{"compound": "americium(III) iodide", "space_group": "P63/m", "method": "PBEsol+U", "largest spin moment on one atom [μB]": 6.320}
{"compound": "Co7Ag", "space_group": "Fmm2", "system": "biaxial ε∥ = +1%, (001) plane", "method": "DFT-PBEsol", "net magnetic moment [μB per atom]": 1.40}
{"compound": "Ra4PoI5", "space_group": "Immm", "method": "r²SCAN+rVV10", "reflectance (450 nm) [%]": 11, "reflectance (550 nm) [%]": 9, "reflectance (633 nm) [%]": 7, "reflectance (650 nm) [%]": 7}
{"compound": "lead titanium oxide", "space_group": "R-3", "system": "300 K", "method": "r²SCAN+rVV10", "median speed (heat carriers along the worst direction) [km/s]": 1.0, "median lifetime (heat carriers along the worst direction) [ps]": 20}
{"compound": "YSc2Fe", "space_group": "P4/mmm", "method": "DFT (r2SCAN)", "net magnetic moment [μB per atom]": 0.15}
{"compound": "Ca4Ni2RhC5", "space_group": "C2/m", "method": "DFT (r2SCAN)", "permittivity at 633 nm (ε1)": 6.4, "permittivity at 633 nm (ε2)": 12}
{"compound": "yttrium oxyselenide", "space_group": "P-3m1", "system": "600 K", "method": "DFT (r2SCAN)", "cubic forces at classical thermal displacements percent of harmonic": 20, "four phonon percent of heat carrying phonons scattering": 9, "tunnelling percent of conductivity": 3}
{"compound": "RbZn4As2P", "space_group": "P4/mmm", "method": "DFT (r2SCAN)", "field gradient Vzz (P) [×10²¹ V/m²]": -0.73, "field gradient's asymmetry (P)": 0.00}